Computed values

PbCrO(BO3) (Pnma), at 600 K; r²SCAN+U; cubic-to-harmonic force ratio in percent at classical thermal displacements 18; percentage contribution of four-phonon processes to the scattering of heat-carrying phonons 11; coherence contribution to lattice thermal conductivity in percent 12
Fe2CoGe (F-43m, #216), at 600 K; r²SCAN; cubic-to-harmonic force ratio in percent at classical thermal displacements 23; percentage contribution of four-phonon processes to the scattering of heat-carrying phonons 16; coherence contribution to lattice thermal conductivity in percent 5
K2AgF4 (P2_1/c, #14), at 300 K; r²SCAN; cubic-to-harmonic force ratio in percent at classical thermal displacements 29; percentage contribution of four-phonon processes to the scattering of heat-carrying phonons 14; coherence contribution to lattice thermal conductivity in percent 22
AlRhF6 (R-3), at 300 K; r²SCAN; cubic-to-harmonic force ratio in percent at classical thermal displacements 16; percentage contribution of four-phonon processes to the scattering of heat-carrying phonons 5; coherence contribution to lattice thermal conductivity in percent 2
MgB2C2 (Cmce, #64), at 300 K; r²SCAN; cubic-to-harmonic force ratio in percent at classical thermal displacements 10; percentage contribution of four-phonon processes to the scattering of heat-carrying phonons 3; coherence contribution to lattice thermal conductivity in percent 7
Cu2HgIn2S5 (Cm, #8), at 300 K; r²SCAN; cubic-to-harmonic force ratio in percent at classical thermal displacements 23; percentage contribution of four-phonon processes to the scattering of heat-carrying phonons 31; coherence contribution to lattice thermal conductivity in percent 8
Sr2Sb2O5 (Pnma), at 300 K; r²SCAN; cubic-to-harmonic force ratio in percent at classical thermal displacements 18; percentage contribution of four-phonon processes to the scattering of heat-carrying phonons 6; coherence contribution to lattice thermal conductivity in percent 8
AgPdF6 (P-1, #2), at 300 K; r²SCAN; cubic-to-harmonic force ratio in percent at classical thermal displacements 19; percentage contribution of four-phonon processes to the scattering of heat-carrying phonons 13; coherence contribution to lattice thermal conductivity in percent 9
NaCaAsO4 (Pnma, #62), at 300 K; r²SCAN; cubic-to-harmonic force ratio in percent at classical thermal displacements 16; percentage contribution of four-phonon processes to the scattering of heat-carrying phonons 7; coherence contribution to lattice thermal conductivity in percent 10
Sr2MnTaO6 (P2_1/c, #14), at 600 K; r²SCAN+U; cubic-to-harmonic force ratio in percent at classical thermal displacements 20; percentage contribution of four-phonon processes to the scattering of heat-carrying phonons 18; coherence contribution to lattice thermal conductivity in percent 39
BaTiGe2O7 (C2, #5), at 300 K; r²SCAN; cubic-to-harmonic force ratio in percent at classical thermal displacements 15; percentage contribution of four-phonon processes to the scattering of heat-carrying phonons 9; coherence contribution to lattice thermal conductivity in percent 12
Pt2Mo-type VNi2 (Immm), at 600 K; r²SCAN; cubic-to-harmonic force ratio in percent at classical thermal displacements 20; percentage contribution of four-phonon processes to the scattering of heat-carrying phonons 18; coherence contribution to lattice thermal conductivity in percent 1
tetragonal WSi2 (I4/mmm, #139), at 600 K; r²SCAN; cubic-to-harmonic force ratio in percent at classical thermal displacements 16; percentage contribution of four-phonon processes to the scattering of heat-carrying phonons 6; coherence contribution to lattice thermal conductivity in percent 1
Ca4Al6O12Te (I-43m, #217), at 600 K; r²SCAN; cubic-to-harmonic force ratio in percent at classical thermal displacements 21; percentage contribution of four-phonon processes to the scattering of heat-carrying phonons 32; coherence contribution to lattice thermal conductivity in percent 48
ScGe2 (Cmcm, #63), at 300 K; r²SCAN; cubic-to-harmonic force ratio in percent at classical thermal displacements 19; percentage contribution of four-phonon processes to the scattering of heat-carrying phonons 9; coherence contribution to lattice thermal conductivity in percent 2
B2 FeSi, at 600 K; r²SCAN; cubic-to-harmonic force ratio in percent at classical thermal displacements 19; percentage contribution of four-phonon processes to the scattering of heat-carrying phonons 15; coherence contribution to lattice thermal conductivity in percent 1